{"formula": "HfTaV4", "sg": "#216", "xc": "DFT-r2SCAN", "cell volume (Z = 4) [Å³]": 373.2}
{"formula": "Ag2In8Sn3", "sg": "#12", "xc": "DFT-r2SCAN", "cell volume (Z = 2) [Å³]": 694.2}
{"formula": "MoNi3", "sg": "#194", "xc": "SevenNet-0 (machine-learned potential)", "cell volume [Å³]": 95.06, "number of atoms in the cell": 8}
{"formula": "VTe2", "sg": "P-3m1", "xc": "DFT (LDA)", "remark": "doubtful", "cell volume [Å³]": 67.96, "number of formula units Z": 1}
{"formula": "MgZn2O3", "sg": "#186", "xc": "MACE-MPA-0+D3(BJ) (machine-learned potential)", "cell volume (Z = 2) [Å³]": 144.7, "volume per atom [Å³]": 12.06}
{"formula": "BAlN2", "sg": "#187", "xc": "DFT-PBEsol", "cell volume [Å³]": 34.12, "number of formula units Z": 1, "volume per atom [Å³]": 8.529}
{"formula": "Pb2SSe", "sg": "#123", "xc": "PET-MAD-S 1.6 (machine-learned potential)", "cell volume [Å³]": 112.7, "number of formula units Z": 1}
{"formula": "Ag2PuCl6", "sg": "P21/c", "xc": "r2SCAN+rVV10", "cell volume [Å³]": 461.2, "number of formula units Z": 2, "volume per atom [Å³]": 25.62}
{"formula": "Sc2SnN", "sg": "#194", "xc": "SevenNet-0 (machine-learned potential)", "cell volume (Z = 2) [Å³]": 137.8, "volume per atom [Å³]": 17.22}
{"formula": "Y2AuS", "sg": "#63", "xc": "DFT-r2SCAN", "cell volume (Z = 4) [Å³]": 365.0}
{"formula": "CuBi", "sg": "Pmma", "xc": "DFT (LDA)", "cell volume [Å³]": 167.1, "number of formula units Z": 4, "volume per atom [Å³]": 20.89}
{"formula": "KCoO2", "sg": "#129", "xc": "MACE-MPA-0+D3(BJ) (machine-learned potential)", "remark": "not the ground state", "cell volume [Å³]": 115.2, "number of formula units Z": 2}